First-principles data

According to G0W0@r²SCAN, plus r²SCAN's shift by spin-orbit coupling, NaInSe2 [R-3m] (on the r2SCAN structure) has a calculated least direct gap of 2.34 eV.

According to r2SCAN, tilasite (CaMg(AsO₄)F) has a hole mass (at 10° from the normal to the bc plane) of 4.2 m_e, a hole mass (along b) of 7.1 m_e and a hole mass (at 10° from c) of 9.1 m_e.

According to r2SCAN, orthorhombic CsPbCuF₆ [Imma] has an electron mass (along a) of 2.1 m_e, an electron mass (along c) of 17 m_e and an electron mass (along b) of 23 m_e.

According to EAM (force field), orthorhombic Mg₂Pd₃Au₃ [Pmm2] (superlattice with 1/1 periodicity) has a volume of 17.0 Å³/atom.

At the r2SCAN level, the beryllium–yttrium complex (Be(Al)–Y(Al)) in AlN shows a transition level above valence band (0/-1) of 0.69 eV.

According to r2SCAN, Y3Fe8Co [R-3m] has a mean Bader basin volume (Y) of 15.0 Å³, a mean Bader basin volume (Fe) of 15.6 Å³ and a mean Bader basin volume (Co) of 17.2 Å³.

At the PBEsol level, the (100) surface plane of monoclinic Hg₅S₃Se₂ [C2] (4.7 Å thick film) shows a surface electron affinity of 3.70 eV.

At the r2SCAN level, orthorhombic HfRuSi [Ima2] shows a nearest neighbours (Ru–Si) of 2.45 Å and a nearest neighbours (Hf–Si) of 2.70 Å.

At the PBEsol level, the (010) surface of IrGaAl4 [I41/amd] (8.4 Å film) shows a surface energy of 1.45 J/m2.

According to r2SCAN, cubic MoZn₃ [Pm3̄m] has a nearest neighbours (Mo–Zn) of 2.70 Å.

According to r2SCAN, orthorhombic NaCa₄(BO₃)₃ [Ama2] has an electronic permittivity of 2.96, an ionic permittivity of 12.1, a refractive index of 1.72, a birefringence of 0.043, a reflectance below the gap of 0.070 and an electronic polarisability of 18.2 Å³ per formula unit.

According to r²SCAN+SOC, orthorhombic La₂Te₂S [Cmc2₁] has a undoped Seebeck coefficient (a, 900 K) of -502 μV/K, a undoped Seebeck coefficient (b, 900 K) of -561 μV/K and a undoped Seebeck coefficient (c, 900 K) of -251 μV/K.

According to PBEsol, MgZrCo4 [F-43m] has a shear modulus of 73 GPa and a Young's modulus of 191 GPa.

According to r2SCAN, Ba3Au4In4 [I-43m] has an energy of formation of -0.62 eV/atom.

According to r²SCAN+rVV10, monoclinic LiCa₄GaAs₂Te₃ [P2₁/c] has a net moment of 0.00 μB/atom.

According to r2SCAN, monoclinic Er₂Te₄O₁₁ [C2/c] has a shear modulus of 44 GPa and a Young's modulus of 107 GPa.